* Nb2La5O12 (C2/m), +1.5% uniaxial strain along [100]: r²SCAN longest distance from La to its first shell of neighbours 2.562 Å, mean transverse strain -0.482 %